{"compound": "vanadium gallium boride V2GaB2", "space_group": "Cmmm", "method": "PBEsol", "magnetic moment [μB per formula unit]": 0.00}
{"compound": "CaWO4", "space_group": "Cmcm", "method": "r2SCAN0", "magnetic moment [μB per formula unit]": 0.00}
{"compound": "AgNdSe2", "space_group": "P-421m", "method": "r2SCAN+rVV10", "remark": "4f moments left out", "magnetic moment [μB per formula unit]": 0.00}
{"compound": "Ti-Cr-Rh compound Ti2CrRh", "space_group": "P4/mmm", "method": "r2SCAN", "magnetic moment [μB per formula unit]": 0.9}